DFT results

* Ti4Fe3Re (Im-3m): PET-OMAD-S (machine-learned potential) unit cell volume (Z = 2) 209.2 Å³
* monoclinic Mo6W (C2/m): EAM (force field) unit cell volume 219.8 Å³, number of atoms in the cell 14
* orthorhombic La2NNi (Cmcm): r²SCAN unit cell volume (16 atoms) 327.4 Å³
* tetragonal CoO6Sr2Te (I4/m): GGA-PBEsol unit cell volume (Z = 2) 247.1 Å³
* cubic Se2Zr (Pa-3): GFN1-xTB (tight binding) unit cell volume 280.5 Å³, number of formula units Z 4
* B2 RhY: SCAN unit cell volume 39.65 Å³, number of atoms in the cell 2
* WRu2Ni (I4/mmm): r²SCAN unit cell volume (8 atoms) 107.3 Å³
* orthorhombic B4MoNb2Ti3 (Amm2): r²SCAN unit cell volume 237.0 Å³, number of formula units Z 2, volume per atom 11.85 Å³